With DFT (PBE), we obtain for D019 V3Sn a unit cell volume of 127.1 Å³ and a number of atoms in the cell of 8.
Calculations on Hf2Cr3N5 [I4/mmm, #139] with DFT (PBEsol) (remark: not the ground state) yield a unit cell volume of 199.0 Å³ and a number of atoms in the cell of 20.
Calculations on HfNb [C2/m, #12] with MACE-MPA-0 (machine-learned potential) yield a unit cell volume of 242.1 Å³ and a number of atoms in the cell of 12.
Calculations on MgAl [R-3m, #166] with PET-MAD-S 1.6 (machine-learned potential) yield a unit cell volume (hexagonal axes) of 112.8 Å³ and a number of atoms in the cell of 6.
With DFT (PBEsol), we obtain for Pd5Sn2 [Ibam, #72] a unit cell volume (28 atoms) of 459.6 Å³.
Calculations on SrCo2BeSi [P4/nmm, #129] with DFT (r2SCAN) yield a unit cell volume of 161.2 Å³ and a number of formula units Z of 2.
With rVV10, we obtain for SbP3S2Se4 [Cm] a unit cell volume of 482.8 Å³ and a number of formula units Z of 2.
With PET-OMAD-S (machine-learned potential), we obtain for hexagonal-diamond Ge [P63/mmc, #194] a unit cell volume of 91.07 Å³ and a number of atoms in the cell of 4.